{"formula": "AlNiO3", "sg": "R3c, No. 161", "xc": "PBEsol+SOC", "total magnetic moment per atom [Bohr magnetons per atom]": 0.2}
{"formula": "pyrochlore erbium hafnate", "xc": "DFT (r2SCAN)", "remark": "4f moments left out", "total magnetic moment per atom [Bohr magnetons per atom]": 0.0}
{"formula": "ZrGeO3", "sg": "R-3, No. 148", "xc": "DFT (r2SCAN)", "total magnetic moment per atom [Bohr magnetons per atom]": 0.0}
{"formula": "FeCuS3", "sg": "R-3, No. 148", "xc": "DFT-PBEsol", "total magnetic moment per atom [Bohr magnetons per atom]": 0.0}